DFT results

DFT (r2SCAN) predicts that Ta$_{2}$WRh (P4/mmm) has an absorption of a small sphere in water (400 to 700 nm) of 10 μm²/μm³ and an absorption of a small sphere in water (700 to 1350 nm) of 3.5 μm²/μm³.

DFT (r2SCAN) predicts that Ba2Au4ZnIn3 (P-4m2) has an absorption of a small sphere in water (400 to 700 nm) of 24 μm²/μm³ and an absorption of a small sphere in water (700 to 1350 nm) of 4.8 μm²/μm³.

DFT (r2SCAN) gives Ba$_{8}$In$_{3}$ (Pm$\bar{3}$m) an absorption of a small sphere in water (400 to 700 nm) of 30 μm²/μm³ and an absorption of a small sphere in water (700 to 1350 nm) of 7.6 μm²/μm³.

DFT (r2SCAN) predicts that Ca$_{4}$PtCu (C2/c) has an absorption of a small sphere in water (400 to 700 nm) of 50 μm²/μm³ and an absorption of a small sphere in water (700 to 1350 nm) of 5.4 μm²/μm³.